DFT results

When bixbyite divanadium trioxide is calculated with r2SCAN meta-GGA, the volume of the conventional unit cell is 818.4 Å³ and the number of formula units Z is 16. When In₃GaO₆ (R3, #146) is calculated with PBE0, the volume of the conventional unit cell (hexagonal axes) is 355.0 Å³ and the number of formula units Z is 3. We ran r2SCAN meta-GGA on ScZr2Tc (Fm-3m) and found that its cell volume is 317.1 Å³ and its number of atoms in the cell is 16. We ran DFT-LDA on AlB2P3 (Fmm2) and found that its unit cell volume is 437.1 Å³, its number of atoms in the cell is 24 and its volume per atom is 18.21 Å³. When Na2CuAuF8 (P-1) is calculated with r2SCAN meta-GGA, the volume of the unit cell is 165.5 Å³ and the number of formula units Z is 1. When Nb₃In (Pm3̄n, #223) is calculated with PET-OMAD-S (machine-learned potential), the volume of the conventional unit cell is 145.8 Å³ and the number of atoms in the cell is 8. We ran r2SCAN meta-GGA on TaTeI (R3m, #160) and found that its volume of the unit cell (hexagonal axes) is 259.7 Å³ and its number of atoms in the cell is 9. We ran SevenNet-l3i5 (machine-learned potential) on YZrPt₄ (F4̄3m, #216) and found that its unit cell volume is 442.7 Å³, its number of formula units Z is 4 and its volume per atom is 18.45 Å³. When Cu10AlIn (P-62m) is calculated with DFT-LDA, the conventional cell volume (12 atoms) is 142.4 Å³. We ran r2SCAN meta-GGA on InGa₅Al₂Sb₈ (R3m, #160) and found that its unit cell volume (hexagonal axes, 48 atoms) is 1429 Å³. We ran DFT (PBEsol) on HfVO₄ (Cmmm, #65) and found that its conventional cell volume (Z = 2) is 132.5 Å³ and its volume per atom is 11.04 Å³. When CoNi₂Ag₃Pt₆ (Pm, #6) is calculated with DFT (PBEsol), the cell volume V (Z = 1) is 173.8 Å³. When RuIr₅ (Cmmm, #65) is calculated with r2SCAN meta-GGA, the cell volume (Z = 2) is 169.0 Å³ and the volume per atom is 14.08 Å³. We ran r2SCAN+rVV10 on La₃Ni₄Si₂ (C2/m, #12) and found that its unit cell volume is 348.8 Å³ and its number of atoms in the cell is 18. We ran r2SCAN meta-GGA on Ca₂HfSnO₆ (C2/m, #12) and found that its unit cell volume is 253.9 Å³ and its number of atoms in the cell is 20. We ran DFT (PBEsol) on cubic tantalum(IV) carbide and found that its unit cell volume is 87.51 Å³ and its number of atoms in the cell is 8.